Simulation summary

yttrium niobate [I4₁/amd, tetragonal], +3% [100]/[001] shear strain by r2SCAN meta-GGA => static relative permittivity 12.6
CuCaGe₂O₆ [C2/c, monoclinic] by r²SCAN+U => maximum magnetic moment on an individual atom 0.76 μB, magnetisation μ_0M 0.00 T, magnetic energy difference ΔE = E_other − E_FM (lowest-energy other order) -4 meV per magnetic atom